crystal	symmetry	method	result
NaGdP2S6	P-1	r2SCAN	magnetisation 0.35 T
PbInPuCl6	P-31c	r²SCAN+rVV10	magnetisation 0.20 T
RbAgPuCl6	P-31c	r²SCAN+rVV10	magnetisation 0.16 T
K2LiU2S6	C2/m	r²SCAN+rVV10	magnetisation 0.12 T
CaY2Ni9	R-3m	r2SCAN	magnetisation 0.16 T; spin polarisation at Fermi level -36 %
RbTl2VI6	R3	r²SCAN+U+rVV10	magnetisation 0.055 T
Gd3RhAl3Ge2	P-62m	r2SCAN	magnetisation 1.40 T; spin polarisation at Fermi level 18 %
CsCaNpCl6	P-31c	r²SCAN+U	magnetisation 0.14 T